First-principles data

* CaAg$_{2}$O$_{4}$ (I4$_{1}$/a), Ni-on-Ca substitution, chemical potentials set by the host's decomposition products: r2SCAN with HSE06 band edges energy of formation for net charge +1 with the electron chemical potential at the VBM 1.28 eV, energy of formation for net charge 0 with the electron chemical potential at the VBM 2.38 eV
* La$_{4}$Al$_{2}$O$_{9}$ (P2$_{1}$/c), Co-on-Al substitution, 4e site at (0.15, 0.19, 0.62), most favorable growth conditions for the defect: r2SCAN with HSE06 band edges energy of formation for net charge +2 with the electron chemical potential at the VBM -2.11 eV, energy of formation for net charge +1 with the electron chemical potential at the VBM -1.58 eV, energy of formation for net charge -1 with the electron chemical potential at the VBM 3.42 eV, energy of formation for net charge -2 with the electron chemical potential at the VBM 8.25 eV, energy of formation for net charge -3 with the electron chemical potential at the VBM 13.82 eV
* Lu2Ge2O7 (P-1), interstitial Ge, in the growth that favours it most: r2SCAN with HSE06 band edges energy of formation for net charge -2 with the electron chemical potential at the VBM 12.95 eV
* MoO$_{3}$ (Pna2$_{1}$), O self-interstitial, at the defect's most favorable μ limit: r2SCAN with HSE06 band edges energy of formation for net charge +2 with the electron chemical potential at the VBM 0.05 eV, energy of formation for net charge +1 with the electron chemical potential at the VBM 1.03 eV, energy of formation for net charge 0 with the electron chemical potential at the VBM 2.91 eV, energy of formation for net charge -1 with the electron chemical potential at the VBM 5.95 eV, energy of formation for net charge -2 with the electron chemical potential at the VBM 7.50 eV
* ordered CaSe$_{0.2}$S$_{0.8}$ (C2/m), Li-on-Ca substitution, Wyckoff position 4i (0.4, 0, 0.6), at the chemical potential limit that most favours the defect: r2SCAN with HSE06 band edges (remark: further charges may be stable) energy of formation for net charge +1 with the electron chemical potential at the VBM 1.77 eV, energy of formation for net charge 0 with the electron chemical potential at the VBM 1.21 eV, energy of formation for net charge -1 with the electron chemical potential at the VBM 1.78 eV
* ZnCN2 (I-42d), S on N's site, in equilibrium with the phases into which the crystal would decompose: r2SCAN with HSE06 band edges (remark: further charges may be stable) energy of formation for net charge +1 with the electron chemical potential at the VBM 0.84 eV, energy of formation for net charge 0 with the electron chemical potential at the VBM 3.67 eV, energy of formation for net charge -1 with the electron chemical potential at the VBM 6.37 eV
* La$_{3}$CuO$_{2}$S$_{3}$ (Pnma), vacancy on the S sublattice, Wyckoff 4c, x = 0.28, y = 0.25, z = 0.71, in the chemical potential limit that most favors the defect: r2SCAN with HSE06 band edges energy of formation for net charge +2 with the electron chemical potential at the VBM -0.03 eV
* orthorhombic BaZn$_{2}$As$_{2}$, C-on-As substitution, Wyckoff 4c, x = 0.35, y = 0.25, z = 0.04, in the chemical potential limit that most favors the defect: r2SCAN with HSE06 band edges energy of formation for net charge 0 with the electron chemical potential at the VBM 2.63 eV, energy of formation for net charge -1 with the electron chemical potential at the VBM 2.64 eV